[PBEsol+DMFT] Zr3NiGe2Si2 (Pmm2): maximum PM-phase persistent d-shell moment = 0.035 Bohr magnetons, maximum short-time (τ = 0) d-shell moment = 0.974 Bohr magnetons, ratio of the quasiparticle effective mass to the band mass = 1.029
[r2SCAN+rVV10] amorphous As29Ge15S46Te10 (remark: a learned potential made the glass): average As Born effective charge Z* = 1.07 e, average Ge Born effective charge Z* = 2.69 e, average S Born effective charge Z* = -1.46 e, average Te Born effective charge Z* = -0.46 e
[r2SCAN] α-AgGaO2 (R-3m): orientationally averaged static dielectric constant ε(0) = 10.4, average polar optical phonon energy ħω_po = 64 meV, average phonon energy = 41 meV
[r2SCAN with spin–orbit coupling] ZnInAlSe4 (I-4), free carriers (electrons): thermopower at 600 K for a doping level of 1e+18 cm⁻³ = -378 uV/K, thermopower at 600 K for a doping level of 1e+19 cm⁻³ = -192 uV/K, thermopower at 600 K for a doping level of 1e+20 cm⁻³ = -71 uV/K
[r2SCAN+U] ilmenite-type MnGeO3 (R-3): mean Bader atomic volume of manganese = 10.0 Å³, mean Bader atomic volume of germanium = 6.2 Å³, mean Bader atomic volume of oxygen = 12.0 Å³
[r2SCAN] Ba2Sr3InAl5 (P-6m2): N(EF) = 0.67 per eV per atom
[r2SCAN] Nb2Co2GaBi (I-42d), evaluated at temperature T = 600 K: phonon thermal conductivity in the a direction inside one 100 nm grain = 4.8 W/(m K), b-axis lattice thermal conductivity of a single 100 nm grain = 4.8 W/(m K), single-grain lattice thermal conductivity κl (c axis, 100 nm grain) = 3.3 W/(m K)
[PBEsol] Be2SeTe (I-42d), +2.25% biaxial strain in the (100) plane, other dimensions held: lowest zone-center optical phonon frequency (negative if imaginary) = 109.4 cm^-1, direction-averaged optical dielectric constant = 6.885, polarization-averaged long-wavelength refractive index = 2.624